Simulation summary

IrAl2O6 (P42/mnm), temperature: 300, mass of: Al, mass: 45.0 | Boltzmann equation in PET-OMat, on a structure that the potential relaxed and DFT didn't, with Al's mass set to 45 (remark: without scattering by electrons or spins) | lattice thermal conductivity along b at 300 K by the Boltzmann equation in a learned potential, with one element's mass changed 25.00 W/(m K) | lattice thermal conductivity along c at 300 K by the Boltzmann equation in a learned potential, with one element's mass changed 26.59 W/(m K)